* ZrO2 (P42/nmc): DFT-PBE unit cell volume (6 atoms) 69.76 Å³, volume per atom 11.63 Å³
* Y6Ru5Cu (Cmmm): DFT-r2SCAN cell volume V 472.3 Å³, number of formula units Z 2
* GaTeI (Pnnm, #58): HSE06+D3 cell volume V 392.9 Å³, number of atoms in the cell 12
* NiCo2W (P4/mmm, #123): PET-OMat-S (machine-learned potential) conventional cell volume (Z = 1) 46.81 Å³